Calculated properties

Compound, Space group, Case, Method, Remark, Result
ordered In0.5Al0.5Se, P-1, -, r2SCAN+rVV10 shifted to the HSE06 gap, -, index of refraction at 589 nm along a principal axis tilted 5° from b 3.14; index of refraction at 589 nm along a principal axis tilted 31° from a 3.27; n(589 nm) nearly ⊥ ab 3.33
Li8O(O2)3, P-6m2, -, r2SCAN meta-GGA, -, volumetric mass density 2.32 g/cm³; atomisation energy per atom 3.73 eV atom⁻¹
Y4ScSb5, I4/m, -, r2SCAN+rVV10, -, elastic stiffness constant C11 145 GPa; elastic stiffness constant C12 35.2 GPa; elastic stiffness constant C13 19.6 GPa; elastic stiffness constant C33 159 GPa; elastic stiffness constant C44 27.4 GPa; elastic stiffness constant C66 42.9 GPa
Bi2NiSnO6, P21/c, -, r2SCAN+U, -, EFG tensor eigenvalue V_zz for Bi -12.6 ×10²¹ V/m²; asymmetry parameter of the electric field gradient at Bi 0.65; modulus of the bismuth nuclear quadrupole coupling e²Qq/h 129 MHz; position of the highest-frequency peak in the bismuth NQR spectrum 20.7 MHz; EFG tensor eigenvalue V_zz for Ni -1.41 ×10²¹ V/m²; asymmetry parameter of the electric field gradient at Ni 0.24
strontium magnesium tungstate, C2/m, -, r2SCAN meta-GGA, -, electron DOS effective mass 2.6 m₀; effective conduction band density of states (300 K) 1e+20 cm^-3; energy of the next conduction band above the lowest one 0.32 eV; effective mass of a hole (m*_h) 2.2 m₀; valence-band density-of-states effective mass 6.3 m₀; effective density of states for holes at room temperature 4e+20 cm^-3
h-BN, P63/mmc, interstitial H next to interstitial H, HSE06 hybrid DFT, -, net spin moment at charge 0 0 μ_B; net spin moment at charge -2 0 μ_B
YNi4As, Cmmm, -, r2SCAN meta-GGA, -, 4d-projected local density of states at the Fermi level per eV per yttrium atom 0.47; 3d-projected local density of states at the Fermi level per eV per nickel atom 0.68; 4s-projected local density of states at the Fermi level per eV per arsenic atom 0.048; 4p-projected local density of states at the Fermi level per eV per arsenic atom 0.33
SrBiO3, R3, "(11-20) face, outermost layer O, subsurface 2 O, from the bulk band edges", r2SCAN meta-GGA, -, surface electron affinity 3.15 eV
TbSnGe, Cmcm, -, r2SCAN meta-GGA, -, volumetric mass density 8.12 g/cm³; E_hull (compound itself excluded from the hull) -8 meV per atom; density of states at the Fermi energy 0.40 per eV per atom
Ta2Mo4C3, Cm, -, PET-OMat-S (machine-learned potential), -, elastic-constant Debye temperature T_D 470.0 K
AgZnNi2F8, C2/m, -, r2SCAN+U, -, specific isochoric heat capacity c_v at T = 298 K 0.583 J/g·K
Sc4CO, Imma, -, r2SCAN meta-GGA, -, average Bader charge of C -2.45 e; average Bader charge of O -1.59 e
LiAgPuCl6, P-31c, -, r2SCAN+rVV10, -, hole effective mass in the ab plane 7.0 m₀; hole effective mass along c 4.1 m₀
CuMn2CrO6, P1, -, r2SCAN+U, "may be too low, without LO-TO splitting", maximum phonon frequency 643 cm^-1
YB2C, P42/mbc, -, r2SCAN meta-GGA, "metallic, and in good metals electrons carry most of the heat", bulk modulus divided by modulus of rigidity 1.25; longitudinal acoustic velocity 8.98 km s⁻¹; transverse speed of sound 5.59 km s⁻¹; mean acoustic wave velocity 6.16 km s⁻¹; T_Debye 831 K; minimum phonon thermal conductivity 2.3 W m-1 K-1
CaCdGe, P-62m, -, r2SCAN meta-GGA, -, α_a (300 K) 17.9 ×10⁻⁶ K⁻¹; b-axis CTE at room temperature 17.9 ×10⁻⁶ K⁻¹; axial thermal expansivity α_c at room temperature 17.7 ×10⁻⁶ K⁻¹